Within DFT-r2SCAN, ZrTaNb6 (Amm2, #38) is found to have an energy above the hull (EAH) of 53 meV/atom, an E_coh of 6.48 eV/atom, a total density of states (TDOS) at EF of 1.48 per eV per atom, a bare Sommerfeld coefficient of 27.84 mJ/(mol K²), a crystallographic density Dx of 9.28 g/cm3 and a formation enthalpy with spin-orbit coupling of 0.049 eV/atom.

Sc2CuSe (Cmcm, #63) was studied in r²SCAN, harmonic, at constant volume, where its harmonic phonon specific heat Cph at 298 K using the r2SCAN functional equals 94.4 J/(mol K).

FeGe2 (Fm-3m) was studied in PBEsol+DMFT at 600 K with a fixed double counting, where its spectral weight on magnetic ions normalised to the total at the poorer edge of the DMFT energy gap, assigned 0 if there is no gap or a broad band sets it equals 0.00 % and its electronic heat capacity coefficient by DMFT equals 14.7 mJ/(mol K²).

MnCo3Ge2 (P-3m1) was studied in r²SCAN, harmonic, where its S_vib(298 K, r2SCAN) equals 170.4 J/(mol K), its largest vibrational wavenumber at the Brillouin-zone centre (r2SCAN, LO shift omitted) equals 284 cm⁻¹, its largest-magnitude imaginary frequency in the r2SCAN phonon spectrum (shown as negative, 0 if none) equals 0 cm⁻¹, its softest optical mode frequency at the Γ point (r2SCAN, negative for an unstable mode) equals 88 cm⁻¹, its mean phonon wavenumber at the r²SCAN level equals 199 cm⁻¹ and its zero-point energy EZP from r2SCAN phonons equals 37.0 meV/atom.

Sr2Pt3GaGe4 (P-4m2, #115) was studied in DFT-r2SCAN, where its energy above the hull (EAH) equals 25 meV/atom, its E_coh equals 4.66 eV/atom, its total density of states (TDOS) at EF equals 0.37 per eV per atom, its bare Sommerfeld coefficient equals 8.8 mJ/(mol K²), its crystallographic density Dx equals 9.35 g/cm3 and its formation enthalpy with spin-orbit coupling equals -0.742 eV/atom.

Within r²SCAN+rVV10, amorphous Si52Y29K13Ca6 oxide (remark: a learned potential made the glass) is found to have a vibrational entropy at 300 K of 2.19 k_B per atom and a zero-point vibrational energy of 84.1 meV/atom.

Na2BeGeO4 (P21/c, #14) was studied in DFT-r2SCAN, where its heat capacity at constant volume (50 K) equals 18.4 J/(mol K), its heat capacity at constant volume (100 K) equals 59.2 J/(mol K), its heat capacity at constant volume (200 K) equals 112.8 J/(mol K), its heat capacity at constant volume (298 K) equals 143.2 J/(mol K), its heat capacity at constant volume (600 K) equals 180.0 J/(mol K) and its heat capacity at constant volume (1000 K) equals 192.0 J/(mol K).

LuNiSi (I41md) was studied in PBEsol+DMFT, where its Sommerfeld parameter γ equals 4.623 mJ/(mol K²).

Within PBEsol+DMFT, WTi3C4 (Amm2, #38) is found to have a Sommerfeld parameter γ of 8.880 mJ/(mol K²).

Within DFT-r2SCAN, Mg2Ag3Sn (P2/m) is found to have an energy above the hull (EAH) of 53 meV/atom, an E_coh of 2.65 eV/atom, a total density of states (TDOS) at EF of 0.23 per eV per atom, a bare Sommerfeld coefficient of 3.18 mJ/(mol K²), a crystallographic density Dx of 7.13 g/cm3 and a formation enthalpy with spin-orbit coupling of -0.102 eV/atom.

TaVGe2 (Pbam, #55) was studied in PET-OMat, harmonic, on a structure that the potential relaxed and DFT didn't, where its MLIP ratio of the top to the bottom of the first phonon gap (1 if gapless) equals 1, its zero-point energy from a machine-learned potential equals 33.6 meV/atom and its vibrational entropy at 298 K by a learned potential equals 129.6 J/(mol K).

IrF3 (R-3c, #167) was studied in DFT-r2SCAN, where its theoretical density at a temperature of 300 K equals 8.43 g/cm3, its static bulk modulus equals 67 GPa, its bulk modulus at 0 K equals 64 GPa, its bulk modulus at 300 K equals 62 GPa, its heat capacity Cp at 300 K equals 80.4 J/(mol K) and its gravimetric heat capacity (T = 300 K) equals 0.323 kJ/(kg K).

Within DFT-r2SCAN, NiPd4Zn (P4/mmm, #123) is found to have an energy above the hull (EAH) of 16 meV/atom, an E_coh of 3.99 eV/atom, a total density of states (TDOS) at EF of 0.56 per eV per atom, a bare Sommerfeld coefficient of 7.92 mJ/(mol K²) and a crystallographic density Dx of 10.92 g/cm3.

GaCr(BO3)2 (R-3, #148) was studied in r²SCAN+U, where its heat capacity at constant volume (50 K) equals 7 J/(mol K), its heat capacity at constant volume (100 K) equals 39 J/(mol K), its heat capacity at constant volume (200 K) equals 106 J/(mol K), its heat capacity at constant volume (298 K) equals 148 J/(mol K), its heat capacity at constant volume (600 K) equals 208 J/(mol K) and its heat capacity at constant volume (1000 K) equals 232 J/(mol K).

Within DFT-r2SCAN, Ca2NiRhZn (Imm2, #44) is found to have an energy above the hull (EAH) of 0.0 meV/atom, an E_coh of 3.51 eV/atom, a total density of states (TDOS) at EF of 0.42 per eV per atom, a bare Sommerfeld coefficient of 4.95 mJ/(mol K²) and a crystallographic density Dx of 5.24 g/cm3.

Within DFT-r2SCAN, Zn6Ga5 (C2/m, #12) is found to have an energy above the hull (EAH) of 101 meV/atom, an E_coh of 1.99 eV/atom, a total density of states (TDOS) at EF of 0.28 per eV per atom, a bare Sommerfeld coefficient of 7.4 mJ/(mol K²) and a crystallographic density Dx of 6.75 g/cm3.